GW (G₀W₀@r2SCAN) predicts that Cd2V2O7 (space group C2/m) has a theoretical energy band gap of 4.35 eV.
PBE0 predicts that Sc_Zr–Hᵢ in monoclinic ZrO₂ (space group P2₁/c, no. 14) has a charge-state transition level (+/0) referenced to the VBM of 0.77 eV and a charge-state transition level (0/2−) referenced to the VBM of 4.66 eV.
Measurements on WSi2 (hexagonal, P6222) find a band gap of 0.4 eV (film, thermal gap from intrinsic region above 800 K, metastable phase, sheet resistivity vs temperature). DFT (r2SCAN) gives hexagonal WSi₂ (space group P6₂22, no. 180) a theoretical energy band gap of 0.13 eV.
DFT (r2SCAN) gives Ba4PdZn3 (space group Pmm2) an electron-phonon coupling strength of 0.72, a partial λ of the lowest three phonon branches relative to λ_tot of 40 %, a superconducting transition temperature of 1.7 K, an anisotropic Tc of 1.8 K, a critical temperature Tc estimated with McMillan's equation of 1.9 K and a Tc^AD of 1.9 K.
DFT (r2SCAN) predicts that WFe14Si (space group Cmmm) has a N(EF) with SOC of 0.58 per eV per atom and a cohesive energy Ec including the spin-orbit interaction of 4.80 eV/atom.
DFT (r2SCAN) gives InY₂Rb₃O₆ (space group C2/m, no. 12) a ΔE_hull of 26 meV atom⁻¹, a crystal binding energy relative to isolated atoms of 5.02 eV/atom and a density ρ of 5.38 g/cm3.
r2SCAN+rVV10 predicts that C2H6TeI2 (space group C2/c) has a compression modulus of 9 GPa.
DFT (r2SCAN) gives Re₂PtBa₄O₁₂ (space group C2/m, no. 12) a ΔE_hull of 0.0 meV atom⁻¹, a crystal binding energy relative to isolated atoms of 5.67 eV/atom, a density ρ of 7.78 g/cm3 and a formation energy per atom including spin-orbit coupling of -2.351 eV/atom.
DFT (r2SCAN) predicts that Ag₃CoTi₈ (space group P4/mmm, no. 123) has a number of electrons per f.u. not assigned to any atom of 0.62.
derived from G₀W₀@HSE06 predicts that WTeO₆ (space group Imma, no. 74) has a G₀W₀ quasiparticle gap opening relative to HSE06 of 0.75 eV.
r2SCAN shifted to the HSE06 gap gives K₃Zr(SO₄)F₅·H₂O (space group P2₁/c, no. 14) a refractive index at 16° from [001] at a wavelength of 589 nm of 1.49, an index of refraction at 53° to the a-axis for a wavelength of 589 nm of 1.50 and a nb(589 nm) of 1.52.
PET-OMat-S+D3(BJ) (machine-learned potential) gives In₂TeSe (space group P3m1, no. 156) (remark: without LO-TO splitting) a maximum zone-center phonon frequency (no LO-TO splitting) of 208 cm-1.
r2SCAN with HSE06 band edges gives a V_Mg center in CdMg₅O₆ (space group C2/m, no. 12) (site 4h at 0 0.17 0.5) (remark: further charges may be stable) a ZPL position for electron capture by a center of charge -1 of 3.34 eV, a lattice reorganization energy λ (e⁻ capture, initial q = -1) of 1.03 eV, a mean phonon energy ħω for electron capture at q = -1 of 61 meV, a Huang–Rhys factor (lower bound) for electron capture in the -1 charge state of 16.8, a classical energy barrier to non-radiative electron capture by the defect in charge state -1 of 1.30 eV and a vertical emission energy for radiative electron capture by the -1 state of 2.31 eV.
r2SCAN+rVV10 predicts that a Zr (0001) contact to single-layer phosphorene (remark: the sheet didn't stay whole) has an unrelaxed work of separation W_sep of 4.83 J/m2, an interface distance d of 1.93 Å, a work function Φ of the contact of 4.36 eV and a sheet-induced vacuum level shift of 0.141 eV.
TASK gives TaScO₄ (space group I4₁md, no. 109) a theoretical smallest valence-to-conduction band gap at the same k-point of 4.649 eV.
PBEsol+DMFT predicts that ZrMn2S6 (space group P-3m1) has a largest long-lived d-shell local moment in the paramagnetic state of 3.255 μ_B and a largest instantaneous d-shell magnetic moment of 3.478 μ_B.
DFT (r2SCAN) gives SrCa2Si3O9 (space group P-1) a ΔE_hull of 2 meV atom⁻¹, a crystal binding energy relative to isolated atoms of 6.31 eV/atom and a density ρ of 3.43 g/cm3.
r2SCAN+rVV10 predicts that C₈H₁₈Cu₂I₂N₂ (space group P2₁/c, no. 14) has a C11 of 20.4 GPa, a C12 of 9.1 GPa, a C13 of 6.3 GPa, a C22 of 10.7 GPa, a C23 of 7.4 GPa and a C33 of 36.1 GPa.
r2SCAN+rVV10 gives cubic ScS (100) deposited on rhombohedral Ni₃S₂ (101̄1) a W_sep of 1.47 J/m2, a minimum interfacial distance of 2.35 Å and a Φ(ScS) − Φ(Ni₃S₂) of -1.94 eV.
DFT (r2SCAN) gives Ga₃MoTi₄ (space group I4/mmm, no. 139) a compression modulus of 143 GPa.
r2SCAN+rVV10 gives Sb₂S₃ (space group C2/m, no. 12) a C44 of 14.5 GPa, a C55 of 5.1 GPa, a C66 of 16.4 GPa, a C15 of -1.5 GPa, a C25 of 5.9 GPa and a C35 of 4.4 GPa.
r2SCAN+rVV10 with HSE06 band edges gives rhombohedral RbTbS₂ (101̄4)/cubic ScNiSb (110) (remark: 4f levels left out) a valence-band offset (RbTbS₂ minus ScNiSb) of -2.21 eV and a conduction-band offset (RbTbS₂ minus ScNiSb) of 0.55 eV.
DFT (r2SCAN) gives a (101̄2)-oriented α-MnAs surface (top layer As, then 2 Mn) an isotropic part of the surface stress tensor (positive for tension) of 1.6 N/m.
DFT (r2SCAN) predicts that Fe₂Mn (space group I4₁/amd, no. 141) has a volume-specific absorption cross-section σ_abs/V of a small sphere in H₂O (400–700 nm) of 15 μm²/μm³ and a volume-specific absorption cross-section σ_abs/V of a small sphere in H₂O (700–1350 nm) of 3.3 μm²/μm³.